DFT results

Within r²SCAN, CsMoO2F3 (Imma) is found to have a minimum Mo–O interatomic distance of 1.70 Å, a minimum Mo–F interatomic distance of 1.91 Å and a minimum Cs–O interatomic distance of 3.10 Å.
Within r2SCAN+U, SnMoF5 (C2/c) is found to have a minimum Mo–F interatomic distance of 2.06 Å and a minimum Sn–F interatomic distance of 2.15 Å.
Tl2PbI4 (C2/m) was studied in r2SCAN+rVV10, where its minimum Pb–I interatomic distance equals 3.19 Å and its minimum Tl–I interatomic distance equals 3.51 Å.
Within r²SCAN, Zr2Se2S (C2/c) is found to have a minimum Zr–S interatomic distance of 2.51 Å and a minimum Zr–Se interatomic distance of 2.69 Å.
Within r²SCAN, Pd8Sb (I4/mmm) is found to have a dNN(Pd–Pd) of 2.76 Å and a minimum Pd–Sb interatomic distance of 2.78 Å.
Within r²SCAN, BaNi5Sn2 (Immm) is found to have a dNN(Ni–Ni) of 2.33 Å, a minimum Ni–Sn interatomic distance of 2.49 Å and a minimum Ba–Ni interatomic distance of 3.18 Å.
BaSrRh2In4 (Amm2) was studied in r²SCAN, where its minimum Rh–In interatomic distance equals 2.77 Å, its minimum Ba–Rh interatomic distance equals 3.00 Å and its minimum Sr–Rh interatomic distance equals 3.04 Å.
C15H17FeI2N2O3 (P-1) was studied in r2SCAN+rVV10, where its minimum C–I interatomic distance equals 2.10 Å.
La2Pd4Ge3Sb (P-4m2) was studied in r²SCAN, where its minimum Pd–Ge interatomic distance equals 2.48 Å, its minimum Pd–Sb interatomic distance equals 2.64 Å and its minimum La–Pd interatomic distance equals 3.33 Å.
Within r²SCAN, Mo3Pd2N (P4132) is found to have a minimum Mo–N interatomic distance of 2.14 Å and a dNN(Pd–Pd) of 2.57 Å.
Within r²SCAN, Ba8Ag2In (C2/m) is found to have a minimum Ba–Ag interatomic distance of 3.35 Å and a minimum Ba–In interatomic distance of 3.76 Å.
Within r²SCAN, Ca2FePdN (P4/mmm) is found to have a minimum Fe–N interatomic distance of 1.82 Å, a minimum Ca–N interatomic distance of 2.49 Å and a minimum Ca–Pd interatomic distance of 3.09 Å.
Within r2SCAN+rVV10, InSiSe (R-3m) is found to have a dNN(Si–Si) of 2.39 Å, a minimum In–Si interatomic distance of 2.59 Å and a minimum In–Se interatomic distance of 2.62 Å.
Cs2EuH4 (I4/mmm) was studied in r2SCAN+rVV10, where its minimum Eu–H interatomic distance equals 2.35 Å and its minimum Cs–H interatomic distance equals 3.06 Å.
Ca3SnS4 (P4/mmm) was studied in r²SCAN, where its minimum Ca–S interatomic distance equals 2.84 Å and its minimum Sn–S interatomic distance equals 2.86 Å.
Cs2SiTeS2 (C2/m) was studied in r2SCAN+rVV10, where its minimum Si–S interatomic distance equals 2.07 Å, its minimum Si–Te interatomic distance equals 2.47 Å and its minimum Cs–S interatomic distance equals 3.47 Å.
Within r²SCAN, Ta6VW (I4/mmm) is found to have a minimum Ta–V interatomic distance of 2.79 Å, a minimum Ta–W interatomic distance of 2.79 Å and a dNN(Ta–Ta) of 2.86 Å.
V5Cr4Fe (P4/mmm) was studied in r²SCAN, where its minimum V–Cr interatomic distance equals 2.53 Å and its minimum V–Fe interatomic distance equals 2.54 Å.
Ba2PdAu3Sb4 (P-4m2) was studied in r2SCAN+rVV10, where its minimum Au–Sb interatomic distance equals 2.71 Å, its minimum Pd–Sb interatomic distance equals 2.77 Å and its minimum Ba–Pd interatomic distance equals 3.60 Å.
Y3GaS (Cmcm) was studied in r2SCAN+rVV10, where its minimum Y–S interatomic distance equals 2.66 Å and its minimum Y–Ga interatomic distance equals 2.97 Å.
Na3LiPu3S8 (R-3m) was studied in r²SCAN, where its minimum Pu–S interatomic distance equals 2.67 Å, its minimum Li–S interatomic distance equals 2.75 Å and its minimum Na–S interatomic distance equals 2.88 Å.
Within r²SCAN, TiTa2Mo5 (I4/mmm) is found to have a dNN(Mo–Mo) of 2.76 Å, a minimum Ta–Mo interatomic distance of 2.76 Å and a minimum Ti–Mo interatomic distance of 2.76 Å.
Sc5Si2Te (I4/mcm) was studied in r²SCAN, where its dNN(Si–Si) equals 2.66 Å, its minimum Sc–Si interatomic distance equals 2.75 Å and its minimum Sc–Te interatomic distance equals 3.02 Å.
Hf3AsP2 (P63/mmc) was studied in r²SCAN, where its minimum Hf–P interatomic distance equals 2.58 Å and its minimum Hf–As interatomic distance equals 2.74 Å.